Computed values

compound & space group & case & experiment & method & remark & result \\
\hline
LiGdCl4 & I41/a & (101) surface, ending in Cl over Li & - & r²SCAN & - & calculated Eg(surface) 3.23 eV \\
CdRuNi2C & P4/mmm & +4.5% strain applied along the [100] axis & - & r²SCAN & - & volume 12 Å³/atom \\
La3In2Ga & P-3m1 & - & - & r²SCAN+SOC & doubtful: it includes the strain energy of another functional's geometry & formation energy -0.6 eV per atom \\
P21/c La2SiO5(100) on Pnma GeSe(100) & - & - & - & r²SCAN+rVV10 with HSE06 band edges & - & valence band step from the substrate to the film -2.74 eV; conduction band step from the substrate to the film 2.17 eV \\
Mg2CdZn2S5 & I-4m2 & - & - & r²SCAN & - & maximum polar-mode LO frequency ωLO 416 1/cm \\
RbGeH3 & P21/m & - & - & HSE & - & calculated electronic band gap 3.2 eV \\
Sr2Ni2Cu & R-3m & - & - & r²SCAN+rVV10 & - & NN Ni–Cu separation 2.39 Å; NN Sr–Ni separation 2.74 Å \\
Mg2Au4Al3 & Cmce & - & - & r²SCAN & - & average Bader volume of Mg 6.6 Å3; average Bader volume of Au 31.0 Å3; average Bader volume of Al 7.9 Å3 \\
Ag2CdGeTeSe3 & Cm & antimony-on-germanium substitution (SbGe) & - & r²SCAN+rVV10 with HSE06 band edges & - & zero-phonon line for hole capture in charge state 0 0.47 eV; reorganisation energy λ for hole capture by a centre of charge 0 0.25 eV; avg. phonon energy (h⁺ capture at q = 0) 17 meV; lower limit on the Huang–Rhys factor for hole capture by a center of charge 0 14.3; classical barrier for nonradiative hole capture in charge state 0 0.05 eV \\
Mn2Al3 & P4132 & dilute Ru solute & - & r²SCAN & it replaces Mn & ΔH_sol at saturation 0.64 eV; solute misfit volume 2.7 Å³ per solute atom \\
Ti4Mn5Al & P4/mmm & - & - & r²SCAN & - & volume 14 Å³/atom \\
ThCo2Al5 & Immm & - & - & r²SCAN & - & K0 119 GPa \\
ScWC2 & I41/amd & - & - & GGA-PBEsol & - & shear modulus μ 206 GPa; Young's modulus of elasticity 497 GPa \\
cubic Na3PSe4 & I-43m & electrons & - & HSE06 with spin–orbit coupling & - & peak relaxation-time-normalized power factor at 300 K 2.9 ×10¹⁰ W/(m K² s); peak relaxation-time-normalized power factor at 600 K 7.9 ×10¹⁰ W/(m K² s); peak relaxation-time-normalized power factor at 900 K 14 ×10¹⁰ W/(m K² s) \\
YTiH6 & Fm-3m & - & - & SevenNet-l3i5 (machine-learned potential) & without LO-TO splitting & top zone-centre optical mode 2126 1/cm \\
GdAsO3 & P21/c & - & - & HSE & - & calculated minimum vertical gap between the valence and conduction bands 4.06 eV \\
Ca2Al2O5 & Ima2 & Co substituting for Al (4-fold site), 1 in 8 & - & r²SCAN+rVV10 & doubtful & calculated largest spacing between adjacent energy levels near the Fermi level 1.632 eV \\
CsYSnCl6 & P312 & -2.25% biaxial strain in the (0001) plane, other dimensions held & - & r²SCAN & without LO-TO splitting & top zone-centre optical mode 259 1/cm \\
RhSbS3 & P21/m & - & - & r²SCAN with spin–orbit coupling & - & r²SCAN bandgap including SOC 0.09 eV \\
P21/c Bi2O3(10-1) on Fm-3m AgCl(100) & - & - & - & r²SCAN+rVV10 & - & W_sep 0.457 J m-2; shortest nearest-neighbour distance across the interface 2.21 Å; interface dipole potential step ΔV -0.190 eV \\
YCrIn5 & P4/mmm & - & - & r²SCAN & - & ρλ along the worst axis 16.8 ×10⁻¹⁶ Ω m²; transport spin polarization Pt -13 % \\
Ca4Mg[B4O6(OH)6](CO3)2 & C2/m & - & - & r²SCAN+rVV10 shifted to the HSE06 gap & - & photon energy at which the direct absorption coefficient reaches 1 μm⁻¹ 7.16 eV; calculated absorption onset relative to the band gap 0.42 eV; photon energy at which the direct absorption coefficient reaches 10 μm⁻¹ 7.97 eV; absorption coefficient at 589 nm from direct transitions 0.00 per μm; ideal solar cell efficiency for a 0.5 μm thick absorber with direct absorption only 0.0 % \\
CsInTe2 & I-42d & - & CsInTe2 (I4/mcm): band gap 2.16 eV & r²SCAN & - & calculated minimum vertical gap between the valence and conduction bands 1.54 eV; calculated Eg (with SOC) 1.42 eV \\
Na3BN2 & P21/c & - & - & r²SCAN & - & NN B–N separation 1.35 Å; NN Na–N separation 2.39 Å \\